1. ordered ReTe₁.₅S₀.₅ [P1̄]: r²SCAN+rVV10 shortest Re–S bond length 2.34 Å, shortest Re–Te bond length 2.59 Å
2. Y₆Bi₅Se [C2/m]: r²SCAN+rVV10 shortest Y–Se bond length 3.03 Å, shortest Y–Bi bond length 3.10 Å
3. K₅Li₂EuF₁₀ [Pnma]: r²SCAN shortest Li–F bond length 1.79 Å, shortest Eu–F bond length 2.28 Å, shortest K–F bond length 2.55 Å
4. YAgGa [Imm2]: r²SCAN shortest Ag–Ga bond length 2.63 Å, shortest Y–Ga bond length 3.07 Å, shortest Y–Ag bond length 3.11 Å
5. Ce₄PuO₁₀ [I4/mmm]: r²SCAN+U shortest Pu–O bond length 2.34 Å, shortest Ce–O bond length 2.35 Å
6. Zr₂MnB₂ [P4/mbm]: r²SCAN B–B nearest-neighbor distance 1.82 Å, shortest Mn–B bond length 2.52 Å, shortest Zr–B bond length 2.54 Å
7. CeInOS₂ [P4/nmm]: r²SCAN shortest Ce–O bond length 2.33 Å, shortest In–S bond length 2.47 Å
8. CsAcNb₂O₇ [P4/mmm]: r²SCAN shortest Nb–O bond length 1.77 Å, shortest Ac–O bond length 2.75 Å, shortest Cs–O bond length 3.21 Å
9. LaIr4Ge6 [I-42m]: r²SCAN shortest Ir–Ge bond length 2.40 Å, shortest La–Ir bond length 3.11 Å
10. Fr₂PtH₂ [I4/mmm]: r²SCAN+rVV10 shortest Pt–H bond length 1.66 Å, shortest Fr–H bond length 3.15 Å
11. YPt₂Al₂ [P4/nmm]: r²SCAN shortest Pt–Al bond length 2.45 Å, shortest Y–Pt bond length 3.15 Å
12. C₁₄H₂₈Co₃N₆O₂₀P₄ [P1̄]: r²SCAN+rVV10 shortest H–O bond length 0.98 Å, shortest N–H bond length 1.03 Å, shortest H–C bond length 1.07 Å, shortest C–O bond length 1.26 Å, shortest N–C bond length 1.33 Å, shortest P–O bond length 1.50 Å
13. NaReF8 [P4/nmm]: r²SCAN shortest Re–F bond length 1.89 Å, shortest Na–F bond length 2.68 Å
14. PbYAgS3 [C2/m]: r²SCAN shortest Ag–S bond length 2.53 Å, shortest Y–S bond length 2.74 Å, shortest Pb–S bond length 2.99 Å
15. LiScPtGe [F4̄3m]: r²SCAN shortest Li–Ge bond length 2.71 Å, shortest Li–Sc bond length 2.71 Å, shortest Sc–Pt bond length 2.71 Å
16. Hf₂RuB₂ [P4/mbm]: r²SCAN B–B nearest-neighbor distance 1.85 Å, shortest Hf–B bond length 2.49 Å, shortest Ru–B bond length 2.49 Å
17. K₂Mn₂O₃ [P2₁/c]: r²SCAN+U shortest Mn–O bond length 2.00 Å, shortest K–O bond length 2.65 Å
18. CuAu3Ga2 [Pmmn]: r²SCAN shortest Au–Ga bond length 2.56 Å, shortest Cu–Au bond length 2.65 Å
19. Ca₃AgAu [Pm]: r²SCAN Ag–Ag nearest-neighbor distance 2.80 Å, shortest Ca–Au bond length 2.86 Å, shortest Ca–Ag bond length 2.96 Å
20. Ba₂CdSi₂O₇ [P4̄2₁m]: r²SCAN shortest Si–O bond length 1.60 Å, shortest Cd–O bond length 2.16 Å, shortest Ba–O bond length 2.72 Å
21. AcIrAsO [P4/nmm]: r²SCAN shortest Ac–O bond length 2.45 Å, shortest Ir–As bond length 2.48 Å
22. Li₃V₂(HPO₄)₂(PO₄)₂ [P1]: r²SCAN+U shortest H–O bond length 1.03 Å, shortest P–O bond length 1.50 Å, shortest V–O bond length 1.79 Å, shortest Li–O bond length 1.91 Å
23. TiCoAs [Pnma]: r²SCAN shortest Co–As bond length 2.33 Å, shortest Ti–As bond length 2.59 Å
24. PbIn2I2Cl2 [C2/m]: r²SCAN+rVV10 shortest Pb–Cl bond length 2.90 Å, shortest Pb–I bond length 3.20 Å, shortest In–I bond length 3.27 Å
25. La₄GeAsS₂ [P2/m]: r²SCAN+rVV10 shortest La–Ge bond length 3.02 Å, shortest La–S bond length 3.02 Å, shortest La–As bond length 3.03 Å
26. LaCuW₂O₈ [P1̄]: r²SCAN shortest W–O bond length 1.77 Å, shortest Cu–O bond length 1.83 Å, shortest La–O bond length 2.42 Å
27. LaMg₂Pt₄Al [R3̄m]: r²SCAN shortest Pt–Al bond length 2.53 Å, shortest Mg–Pt bond length 2.61 Å, shortest La–Pt bond length 3.14 Å
28. Na₂CaEuF₈ [I4̄m2]: r²SCAN shortest Eu–F bond length 2.26 Å, shortest Ca–F bond length 2.34 Å, shortest Na–F bond length 2.39 Å
29. SrTiV2O8 [P-3m1]: r²SCAN shortest V–O bond length 1.64 Å, shortest Ti–O bond length 1.94 Å, shortest Sr–O bond length 2.63 Å
30. Ce₃Pd₃Bi₄ [I4̄3d]: r²SCAN+rVV10 shortest Pd–Bi bond length 2.81 Å, shortest Ce–Pd bond length 3.07 Å
31. Sc₂Pd₈Si [Immm]: r²SCAN shortest Pd–Si bond length 2.33 Å, shortest Sc–Pd bond length 2.74 Å, Pd–Pd nearest-neighbor distance 2.77 Å
32. Mg₂Al₄Si₅O₁₈ [P1]: r²SCAN shortest Si–O bond length 1.57 Å, shortest Al–O bond length 1.70 Å, shortest Mg–O bond length 1.97 Å